Computed values

formula, symmetry, theory, result
Na3CuAs3, C2/m, r²SCAN, energy above the convex hull 20 meV per atom; crystal binding energy relative to isolated atoms 2.68 eV/atom; density of states at the Fermi energy 0.25 per eV per atom; γ_bare 4.06 mJ/(mol K²); mass density 4.09 g/cm3
La9Co2In3, P-3m1, r²SCAN, energy above the convex hull 29 meV per atom; crystal binding energy relative to isolated atoms 4.05 eV/atom; density of states at the Fermi energy 0.84 per eV per atom; γ_bare 27.6 mJ/(mol K²); mass density 6.50 g/cm3
HfCoB4, "Pbam, no. 55", r²SCAN, energy above the convex hull 20 meV per atom; crystal binding energy relative to isolated atoms 6.59 eV/atom; density of states at the Fermi energy 0.30 per eV per atom; γ_bare 4.26 mJ/(mol K²); mass density 9.08 g/cm3; formation energy E_f calculated with spin–orbit coupling (SOC) -0.609 eV/atom
Li2MgHg4Cd, R-3m, r²SCAN, energy above the convex hull 3 meV per atom; crystal binding energy relative to isolated atoms 1.23 eV/atom; density of states at the Fermi energy 0.25 per eV per atom; γ_bare 4.80 mJ/(mol K²); mass density 9.93 g/cm3; formation energy E_f calculated with spin–orbit coupling (SOC) -0.300 eV/atom
Li2YPaSe4, "P2/m, no. 10", r²SCAN, energy above the convex hull 38 meV per atom; crystal binding energy relative to isolated atoms 4.68 eV/atom; density of states at the Fermi energy 0.21 per eV per atom; γ_bare 4.00 mJ/(mol K²); mass density 5.75 g/cm3; formation energy E_f calculated with spin–orbit coupling (SOC) -1.705 eV/atom
Rb2YMg3F12, "R-3m, no. 166", r²SCAN, energy above the convex hull 98 meV per atom; crystal binding energy relative to isolated atoms 4.70 eV/atom; density of states at the Fermi energy 0.51 per eV per atom; γ_bare 21.8 mJ/(mol K²); mass density 3.20 g/cm3
NbV2Al2, "C2/m, no. 12", r²SCAN, energy above the convex hull 129 meV per atom; crystal binding energy relative to isolated atoms 4.83 eV/atom; density of states at the Fermi energy 0.44 per eV per atom; γ_bare 5.25 mJ/(mol K²); mass density 5.42 g/cm3
Sr2PtCu, "R3m, no. 160", r²SCAN+rVV10, energy above the convex hull 36 meV per atom; crystal binding energy relative to isolated atoms 4.01 eV/atom; density of states at the Fermi energy 0.72 per eV per atom; γ_bare 6.80 mJ/(mol K²); mass density 5.73 g/cm3; formation energy E_f calculated with spin–orbit coupling (SOC) -0.450 eV/atom